DFT results

Pb2HgS2Se (space group P-3m1)
functional: r2SCAN
unit-cell volume: 152.9 Å³
number of formula units Z: 1
volume per atom: 25.49 Å³

Cs2Cd3Br8 (space group C2/m)
functional: r2SCAN+rVV10
unit-cell volume (26 atoms): 958.4 Å³

WIr3Si4 (space group R3)
functional: r2SCAN
cell volume V (hexagonal axes): 339.8 Å³
number of formula units Z: 3

HfO2 (space group P42/nmc)
functional: PW91
cell volume: 67.76 Å³
number of atoms in the cell: 6

LaNi9In2 (space group P4/mbm)
functional: PBE
volume of the conventional unit cell (Z = 2): 336.2 Å³

K3ZnF6 (space group P-1)
functional: HSE06
unit-cell volume: 167.8 Å³
number of formula units Z: 1

ZnTiN2 (space group Pna21)
functional: HSE06
unit cell volume (16 atoms): 191.8 Å³
volume per atom: 11.99 Å³

GaAl2N3 (space group I-4m2)
functional: r2SCAN
cell volume V: 128.9 Å³
number of formula units Z: 2

CuPt-ordered InGaAs2 (space group R3m)
functional: r2SCAN
volume of the unit cell (hexagonal axes): 307.6 Å³
number of atoms in the cell: 12

Y3Ni2Au (space group P4/mmm)
functional: PET-OMat-S (machine-learned potential)
volume of the unit cell: 123.7 Å³
number of formula units Z: 1

Pb(PF6)F (space group P-1)
functional: LDA
unit cell volume (18 atoms): 209.5 Å³
volume per atom: 11.64 Å³

SrCd2Sb2 (space group P-3m1)
functional: MACE-MPA-0 (machine-learned potential)
volume of the conventional unit cell: 157.0 Å³
number of atoms in the cell: 5

Cs3Bi2PuTe6 (space group C2/m)
functional: r2SCAN+rVV10
unit cell volume: 975.1 Å³
number of atoms in the cell: 24

Mn2Co4GeSb (space group P4/mmm)
functional: r2SCAN
unit cell volume: 99.17 Å³
number of atoms in the cell: 8

Mg8Ag6Zn (space group R-3)
functional: r2SCAN
volume of the unit cell (hexagonal axes): 915.3 Å³
number of formula units Z: 3
volume per atom: 20.34 Å³

YThN2 (space group I41/amd)
functional: r2SCAN+rVV10
volume of the conventional unit cell: 255.7 Å³
number of formula units Z: 4

Lu2InGaO6 (space group P-6m2)
functional: PBE
unit cell volume: 130.9 Å³
number of atoms in the cell: 10

Ba2Ni2Sb2N (space group C2/m)
functional: r2SCAN
unit cell volume (Z = 2): 337.7 Å³

Hf2Au3Rh (space group P4mm)
functional: r2SCAN+D3(BJ)
cell volume V: 105.1 Å³
number of formula units Z: 1
volume per atom: 17.52 Å³

LiCa2YO4 (space group Fmm2)
functional: r2SCAN
unit-cell volume (Z = 4): 421.8 Å³

Co3Fe (space group Pm-3m)
functional: rev-vdW-DF2
conventional cell volume: 43.29 Å³
number of formula units Z: 1
volume per atom: 10.82 Å³

K2NaRhF6 (space group Fm-3m)
functional: r2SCAN
volume of the conventional unit cell (40 atoms): 578.4 Å³

CdSiP2 (space group I-42d)
functional: r2SCAN+rVV10
unit cell volume (16 atoms): 336.8 Å³

GaAl2P2As (space group Imm2)
functional: PBE
cell volume: 260.9 Å³
number of atoms in the cell: 12

Zn2HfSnO6 (space group R3)
functional: SevenNet-0 (machine-learned potential)
volume of the unit cell (hexagonal axes): 708.3 Å³
number of atoms in the cell: 60
volume per atom: 11.81 Å³

C15H14N2O2 (space group P-1)
functional: r2SCAN+rVV10
cell volume V (66 atoms): 610.5 Å³

CoOF (space group P3m1)
functional: r2SCAN+rVV10
conventional cell volume (Z = 1): 29.76 Å³

RbLiTlSb (space group R3m)
functional: PET-OMat-S (machine-learned potential)
unit-cell volume (hexagonal axes): 427.9 Å³
number of formula units Z: 3

RbCoBiCl6 (space group P312)
functional: PBEsol
cell volume V (9 atoms): 276.2 Å³

Tl3I2Br (space group P-6m2)
functional: PBE
unit cell volume: 257.6 Å³
number of atoms in the cell: 6

Cs6PtSeI2 (space group P4mm)
functional: r2SCAN+rVV10
conventional cell volume: 929.8 Å³
number of atoms in the cell: 20
volume per atom: 46.49 Å³

MgMnGe (space group P4/nmm)
functional: r2SCAN
conventional cell volume (Z = 2): 105.2 Å³
volume per atom: 17.54 Å³